Simulation summary

Q: What does HSEsol give for Cd16Zn16TeSe31 (No. 44)?
A: The total spin moment per formula unit is 0.00 μB.

Q: What does r²SCAN give for CrIrGa (No. 189)?
A: The total spin moment per formula unit is 0.00 μB.

Task: estimate the r2SCAN+rVV10 result for LiSrSb (No. 62).
Answer: total spin moment per formula unit 0.00 μB

Q: What does r²SCAN give for BaPoO3 (No. 74)?
A: The total spin moment per formula unit is 0.00 μB.

Task: estimate the LAK result for C15 ZrV2 (Fd-3m) (remark: in its own antiferromagnetic order).
Answer: total spin moment per formula unit 0.00 μB

Q: What does LDA give for La2Mn3AuSi4 (P-4m2) (remark: doubtful; another spin order may be lower)?
A: The total spin moment per formula unit is 5.44 μB.

Task: estimate the r²SCAN result for Tb2CuGe4O12 (No. 2) (remark: 4f moments left out; the magnetic order is undecided).
Answer: total spin moment per formula unit 0.00 μB

Q: What does LDA give for TiNiAl (No. 38)?
A: The total spin moment per formula unit is 0.29 μB.

Q: What does r²SCAN give for LiCrTiO4 (lithium chromium titanate) (No. 74)?
A: The total spin moment per formula unit is 0.00 μB.

Q: What does HSE give for BiTh2N2 (No. 139)?
A: The total spin moment per formula unit is 0.00 μB.

Q: What does r2SCAN+rVV10 give for SrV2O6 (Cmce)?
A: The total spin moment per formula unit is 0.00 μB.

Task: estimate the GGA-PBEsol result for Ca2Fe2P2CN (No. 74) (remark: another spin order may be lower).
Answer: total spin moment per formula unit 0.64 μB